Y2PtIn (P4/mmm) by r2SCAN meta-GGA => nearest neighbours (Y–Pt) 3.01 Å, nearest neighbours (Y–In) 3.31 Å
NiBiSbO<sub>6</sub> (P4<sub>2</sub>nm) by r2SCAN+U => nearest neighbours (Sb–O) 1.98 Å, nearest neighbours (Ni–O) 2.05 Å, nearest neighbours (Bi–O) 2.10 Å